With r²SCAN+U, we obtain for SrCrF5 (C2/c) a vibrational free energy (50 K) of 50 meV/atom, a vibrational free energy (100 K) of 48 meV/atom, a vibrational free energy (200 K) of 34 meV/atom, a vibrational free energy (298 K) of 12 meV/atom, a vibrational free energy (600 K) of -96 meV/atom and a vibrational free energy (1000 K) of -296 meV/atom.
With r²SCAN, we obtain for CsAlO2 (Fd-3m) a vibrational free energy (50 K) of 64 meV/atom, a vibrational free energy (100 K) of 61 meV/atom, a vibrational free energy (200 K) of 45 meV/atom, a vibrational free energy (298 K) of 22 meV/atom, a vibrational free energy (600 K) of -84 meV/atom and a vibrational free energy (1000 K) of -280 meV/atom.
With r²SCAN+rVV10, we obtain for Cs2NaBi (P63/mmc) a vibrational free energy (50 K) of 10 meV/atom, a vibrational free energy (100 K) of -2 meV/atom, a vibrational free energy (200 K) of -43 meV/atom, a vibrational free energy (298 K) of -95 meV/atom, a vibrational free energy (600 K) of -300 meV/atom and a vibrational free energy (1000 K) of -633 meV/atom.
Calculations on pseudowollastonite-type barium germanate with r²SCAN yield a vibrational free energy (50 K) of 61 meV/atom, a vibrational free energy (100 K) of 58 meV/atom, a vibrational free energy (200 K) of 45 meV/atom, a vibrational free energy (298 K) of 24 meV/atom, a vibrational free energy (600 K) of -78 meV/atom and a vibrational free energy (1000 K) of -269 meV/atom.
With r²SCAN+rVV10, we obtain for Ba3AlSb3 (Cmce) a vibrational free energy (50 K) of 19 meV/atom, a vibrational free energy (100 K) of 11 meV/atom, a vibrational free energy (200 K) of -20 meV/atom, a vibrational free energy (298 K) of -61 meV/atom, a vibrational free energy (600 K) of -234 meV/atom and a vibrational free energy (1000 K) of -523 meV/atom.
Calculations on Cr4SiSe8 (F-43m) with r²SCAN yield a vibrational free energy (50 K) of 34 meV/atom, a vibrational free energy (100 K) of 31 meV/atom, a vibrational free energy (200 K) of 14 meV/atom, a vibrational free energy (298 K) of -14 meV/atom, a vibrational free energy (600 K) of -141 meV/atom and a vibrational free energy (1000 K) of -369 meV/atom.
Calculations on PdAs2O6 (palladium metaarsenate) (P-31m) with r²SCAN yield a vibrational free energy (50 K) of 80 meV/atom, a vibrational free energy (100 K) of 79 meV/atom, a vibrational free energy (200 K) of 73 meV/atom, a vibrational free energy (298 K) of 60 meV/atom, a vibrational free energy (600 K) of -11 meV/atom and a vibrational free energy (1000 K) of -160 meV/atom.
Calculations on RbInS2 (I4/mcm) with r²SCAN+rVV10 yield a vibrational free energy (50 K) of 30 meV/atom, a vibrational free energy (100 K) of 24 meV/atom, a vibrational free energy (200 K) of 2 meV/atom, a vibrational free energy (298 K) of -31 meV/atom, a vibrational free energy (600 K) of -174 meV/atom and a vibrational free energy (1000 K) of -424 meV/atom.
Calculations on Ba2YWO6 (P42/m) with r²SCAN+U yield a vibrational free energy (50 K) of 52 meV/atom, a vibrational free energy (100 K) of 49 meV/atom, a vibrational free energy (200 K) of 35 meV/atom, a vibrational free energy (298 K) of 12 meV/atom, a vibrational free energy (600 K) of -97 meV/atom and a vibrational free energy (1000 K) of -298 meV/atom.
With r²SCAN+U+rVV10, we obtain for C10H16CoO10 (P-1) a vibrational free energy (50 K) of 204 meV/atom, a vibrational free energy (100 K) of 203 meV/atom, a vibrational free energy (200 K) of 198 meV/atom, a vibrational free energy (298 K) of 189 meV/atom, a vibrational free energy (600 K) of 141 meV/atom and a vibrational free energy (1000 K) of 39 meV/atom.
Calculations on CsLuSe2 (R-3m) with r²SCAN+rVV10 yield a vibrational free energy (50 K) of 19 meV/atom, a vibrational free energy (100 K) of 12 meV/atom, a vibrational free energy (200 K) of -16 meV/atom, a vibrational free energy (298 K) of -57 meV/atom, a vibrational free energy (600 K) of -224 meV/atom and a vibrational free energy (1000 K) of -506 meV/atom.
With r²SCAN, we obtain for Cu2ScO4 (C2/c) a vibrational free energy (50 K) of 68 meV/atom, a vibrational free energy (100 K) of 67 meV/atom, a vibrational free energy (200 K) of 60 meV/atom, a vibrational free energy (298 K) of 46 meV/atom, a vibrational free energy (600 K) of -33 meV/atom and a vibrational free energy (1000 K) of -194 meV/atom.
Calculations on CuSeF (C2/m) with r²SCAN+rVV10 yield a vibrational free energy (50 K) of 33 meV/atom, a vibrational free energy (100 K) of 29 meV/atom, a vibrational free energy (200 K) of 10 meV/atom, a vibrational free energy (298 K) of -19 meV/atom, a vibrational free energy (600 K) of -151 meV/atom and a vibrational free energy (1000 K) of -386 meV/atom.
Calculations on GaGeSe (R-3m) with r²SCAN+rVV10 yield a vibrational free energy (50 K) of 31 meV/atom, a vibrational free energy (100 K) of 27 meV/atom, a vibrational free energy (200 K) of 7 meV/atom, a vibrational free energy (298 K) of -24 meV/atom, a vibrational free energy (600 K) of -161 meV/atom and a vibrational free energy (1000 K) of -402 meV/atom.
With r²SCAN, we obtain for Ga7S10 (R32) a vibrational free energy (50 K) of 42 meV/atom, a vibrational free energy (100 K) of 39 meV/atom, a vibrational free energy (200 K) of 24 meV/atom, a vibrational free energy (298 K) of -1 meV/atom, a vibrational free energy (600 K) of -118 meV/atom and a vibrational free energy (1000 K) of -331 meV/atom.
Calculations on AlCrSe3 (Pnma) with r²SCAN yield a vibrational free energy (50 K) of 37 meV/atom, a vibrational free energy (100 K) of 33 meV/atom, a vibrational free energy (200 K) of 16 meV/atom, a vibrational free energy (298 K) of -11 meV/atom, a vibrational free energy (600 K) of -137 meV/atom and a vibrational free energy (1000 K) of -362 meV/atom.